Calculated properties

compound, space group, case, theory, refractive index at 589 nm with excitons
BeZnSe2, No. 115, +2% uniaxial strain along [001], HSE06+BSE, 2.741